ScPtGe [Pnma] / r2SCAN meta-GGA / ε<sub>2</sub> at 0.5 eV excluding the intraband (Drude) term 33 / ε<sub>2</sub> at 0.75 eV excluding the intraband (Drude) term 21 / ε<sub>2</sub> at 1 eV excluding the intraband (Drude) term 24 / ε<sub>2</sub> at 1.25 eV excluding the intraband (Drude) term 22 / ε<sub>2</sub> at 1.5 eV excluding the intraband (Drude) term 18 / ε<sub>2</sub> at 2 eV excluding the intraband (Drude) term 12
ScMg<sub>2</sub>Pt [F-43m] / r2SCAN meta-GGA / ε<sub>2</sub> at 3 eV excluding the intraband (Drude) term 14 / ε<sub>2</sub> at 5 eV excluding the intraband (Drude) term 14
Mg<sub>4</sub>Ag<sub>15</sub>Sn [P4/mmm] / r2SCAN meta-GGA / ε<sub>2</sub> at 3 eV excluding the intraband (Drude) term 5.3 / ε<sub>2</sub> at 5 eV excluding the intraband (Drude) term 3.6
Y<sub>2</sub>Cu<sub>3</sub>Zn [Fmmm] / r2SCAN meta-GGA / ε<sub>2</sub> at 0.5 eV excluding the intraband (Drude) term 67 / ε<sub>2</sub> at 0.75 eV excluding the intraband (Drude) term 63 / ε<sub>2</sub> at 1 eV excluding the intraband (Drude) term 36 / ε<sub>2</sub> at 1.25 eV excluding the intraband (Drude) term 24 / ε<sub>2</sub> at 1.5 eV excluding the intraband (Drude) term 18 / ε<sub>2</sub> at 2 eV excluding the intraband (Drude) term 7.3
ZrTa<sub>4</sub>Nb<sub>5</sub> [P4/mmm] / r2SCAN meta-GGA / ε<sub>2</sub> at 3 eV excluding the intraband (Drude) term 17 / ε<sub>2</sub> at 5 eV excluding the intraband (Drude) term 18
Rh<sub>3</sub>Ga [Imm2] / r2SCAN meta-GGA / ε<sub>2</sub> at 3 eV excluding the intraband (Drude) term 17 / ε<sub>2</sub> at 5 eV excluding the intraband (Drude) term 7.0
Mg<sub>3</sub>In<sub>2</sub>Al [Cmmm] / r2SCAN meta-GGA / ε<sub>2</sub> at 0.5 eV excluding the intraband (Drude) term 25 / ε<sub>2</sub> at 0.75 eV excluding the intraband (Drude) term 12 / ε<sub>2</sub> at 1 eV excluding the intraband (Drude) term 9.2 / ε<sub>2</sub> at 1.25 eV excluding the intraband (Drude) term 26 / ε<sub>2</sub> at 1.5 eV excluding the intraband (Drude) term 34 / ε<sub>2</sub> at 2 eV excluding the intraband (Drude) term 31
YMg<sub>9</sub>Cu<sub>2</sub> [I4<sub>1</sub>/amd] / r2SCAN meta-GGA / ε<sub>2</sub> at 0.5 eV excluding the intraband (Drude) term 133 / ε<sub>2</sub> at 0.75 eV excluding the intraband (Drude) term 75 / ε<sub>2</sub> at 1 eV excluding the intraband (Drude) term 61 / ε<sub>2</sub> at 1.25 eV excluding the intraband (Drude) term 47 / ε<sub>2</sub> at 1.5 eV excluding the intraband (Drude) term 29 / ε<sub>2</sub> at 2 eV excluding the intraband (Drude) term 17
Hf<sub>2</sub>CuAs [P2<sub>1</sub>/m] / r2SCAN meta-GGA / ε<sub>2</sub> at 0.5 eV excluding the intraband (Drude) term 33 / ε<sub>2</sub> at 0.75 eV excluding the intraband (Drude) term 29 / ε<sub>2</sub> at 1 eV excluding the intraband (Drude) term 20 / ε<sub>2</sub> at 1.25 eV excluding the intraband (Drude) term 16 / ε<sub>2</sub> at 1.5 eV excluding the intraband (Drude) term 13 / ε<sub>2</sub> at 2 eV excluding the intraband (Drude) term 13
CrNi<sub>2</sub>Pd [P4/mmm] / r2SCAN meta-GGA / ε<sub>2</sub> at 3 eV excluding the intraband (Drude) term 15 / ε<sub>2</sub> at 5 eV excluding the intraband (Drude) term 6.7
Ti3Ni12Sn [P4/mmm] / r2SCAN meta-GGA / ε<sub>2</sub> at 3 eV excluding the intraband (Drude) term 19 / ε<sub>2</sub> at 5 eV excluding the intraband (Drude) term 6.9
Y<sub>2</sub>PtZn [Amm2] / r2SCAN meta-GGA / ε<sub>2</sub> at 0.5 eV excluding the intraband (Drude) term 70 / ε<sub>2</sub> at 0.75 eV excluding the intraband (Drude) term 56 / ε<sub>2</sub> at 1 eV excluding the intraband (Drude) term 48 / ε<sub>2</sub> at 1.25 eV excluding the intraband (Drude) term 35 / ε<sub>2</sub> at 1.5 eV excluding the intraband (Drude) term 20 / ε<sub>2</sub> at 2 eV excluding the intraband (Drude) term 12
FeCoP [P4/nmm] / r2SCAN meta-GGA / ε<sub>2</sub> at 0.5 eV excluding the intraband (Drude) term 41 / ε<sub>2</sub> at 0.75 eV excluding the intraband (Drude) term 27 / ε<sub>2</sub> at 1 eV excluding the intraband (Drude) term 24 / ε<sub>2</sub> at 1.25 eV excluding the intraband (Drude) term 28 / ε<sub>2</sub> at 1.5 eV excluding the intraband (Drude) term 35 / ε<sub>2</sub> at 2 eV excluding the intraband (Drude) term 27
ScMgIrZn [F-43m] / r2SCAN meta-GGA / ε<sub>2</sub> at 0.5 eV excluding the intraband (Drude) term 39 / ε<sub>2</sub> at 0.75 eV excluding the intraband (Drude) term 37 / ε<sub>2</sub> at 1 eV excluding the intraband (Drude) term 19 / ε<sub>2</sub> at 1.25 eV excluding the intraband (Drude) term 23 / ε<sub>2</sub> at 1.5 eV excluding the intraband (Drude) term 13 / ε<sub>2</sub> at 2 eV excluding the intraband (Drude) term 8.2
CuAuZn<sub>2</sub> [Pmmn] / r2SCAN meta-GGA / ε<sub>2</sub> at 3 eV excluding the intraband (Drude) term 12 / ε<sub>2</sub> at 5 eV excluding the intraband (Drude) term 4.3
Sc2Rh2Ga3 [C2/m] / r2SCAN meta-GGA / ε<sub>2</sub> at 3 eV excluding the intraband (Drude) term 14 / ε<sub>2</sub> at 5 eV excluding the intraband (Drude) term 9.2